sigma-phase Ta2Al by DFT-r2SCAN -> unit-cell volume 508.8 Å³, number of formula units Z 10
Pt5Zn2 (Ibam) by DFT-r2SCAN -> unit-cell volume (28 atoms) 423.9 Å³
WSeTe (P-6m2) by rev-vdW-DF2 -> unit cell volume 137.5 Å³, number of formula units Z 2
Li5TaO5 (C2/m) by DFT-PBEsol -> unit cell volume (22 atoms) 212.7 Å³
NiCu3 (Pmmm) by AM05 -> unit cell volume (4 atoms) 43.70 Å³, volume per atom 10.93 Å³
Ti2CuSn4 (P4/mbm) by DFT-r2SCAN -> unit cell volume (14 atoms) 292.2 Å³, volume per atom 20.87 Å³
Ba2Cu3O4Cl2 (I4/mmm) by r²SCAN+D3 -> unit cell volume (Z = 2) 417.6 Å³
BaSrCaWO6 (P-1) by DFT-r2SCAN -> unit-cell volume (Z = 2) 287.8 Å³